NiAu in P4/nmm was studied in PET-OMat-S (machine-learned potential), where its lowest optical phonon at the zone centre (negative if imaginary) equals 70.67 cm⁻¹.
TaAu in P4/nmm, tetragonal was studied in DFT-HSE06, where its lowest optical phonon at the zone centre (negative if imaginary) equals 50.63 cm⁻¹.
ZrMo3C2N2 in Pmmm, orthorhombic was studied in PET-OMAD-S (machine-learned potential), where its lowest optical phonon at the zone centre (negative if imaginary) equals -226.6 cm⁻¹.
Si5C in P3m1, trigonal (at 4 GPa) was studied in DFT-HSE06, where its lowest optical phonon at the zone centre (negative if imaginary) equals 102.2 cm⁻¹.
Within DFT (LDA), CaIn3 in Pm-3m is found to have a lowest optical phonon at the zone centre (negative if imaginary) of 75.87 cm⁻¹.
Within PET-OMat-S (machine-learned potential), RuCo5 in P-62m, hexagonal is found to have a lowest optical phonon at the zone centre (negative if imaginary) of 157.0 cm⁻¹.
In3Ga2As2Sb3 in C2 was studied in PET-MAD-S 1.6 (machine-learned potential), where its lowest optical phonon at the zone centre (negative if imaginary) equals 59.01 cm⁻¹.
Within DFT-HSE06, IrCu3 in P-6m2, hexagonal is found to have a lowest optical phonon at the zone centre (negative if imaginary) of 62.81 cm⁻¹.
Within PET-MAD-S 1.6 (machine-learned potential), TiV2Si6 in C222 is found to have a lowest optical phonon at the zone centre (negative if imaginary) of 168.1 cm⁻¹.
Within PET-OMAD-S (machine-learned potential), MgCu2SiS4 in I-42m, tetragonal is found to have a lowest optical phonon at the zone centre (negative if imaginary) of 84.88 cm⁻¹.
Within PET-OMat-S (machine-learned potential), RhNiIn2 in Fm-3m, cubic is found to have a lowest optical phonon at the zone centre (negative if imaginary) of 98.53 cm⁻¹.
Within DFT-PBEsol, Ca2YS3 in P-3m1, trigonal is found to have a lowest optical phonon at the zone centre (negative if imaginary) of 121.2 cm⁻¹, a resistivity from phonons at 300 K (in the basal plane) of 22.86 μΩ cm, a resistivity from phonons at 300 K (along c) of 98.40 μΩ cm, an electron-phonon coupling constant λ of 0.258 and an electrons' mean free path at 300 K of 9.176 nm.